rock salt CaSe [Fm-3m, #225] | DFT-LDA | maximum zone-centre vibrational frequency of the computational cell: 210.3 1/cm | Poisson's ratio (Hill): 0.230 | speed of sound (longitudinal, polycrystalline): 5.150 km s⁻¹ | transverse wave speed cT in a polycrystalline solid: 3.050 km s⁻¹ | Debye temperature derived from elastic moduli: 347.3 K
Te2Se [C2] | PET-OMAD-S+D3(BJ) (machine-learned potential) | maximum zone-centre vibrational frequency of the computational cell: 158.0 1/cm
galena (PbS) | DFT (PBE) (remark: doubtful) | maximum zone-centre vibrational frequency of the computational cell: 111.2 1/cm
zinc blende GaP [F-43m, #216] | DFT (PBEsol) | maximum zone-centre vibrational frequency of the computational cell: 359.4 1/cm | Poisson's ratio (Hill): 0.240 | speed of sound (longitudinal, polycrystalline): 6.114 km s⁻¹ | transverse wave speed cT in a polycrystalline solid: 3.574 km s⁻¹ | Debye temperature derived from elastic moduli: 434.1 K [measured: Poisson's ratio 0.305 (298 K), longitudinal speed of sound 6.3 km/s, transverse speed of sound 3.75 km/s, Debye temperature 446 K (sphalerite)]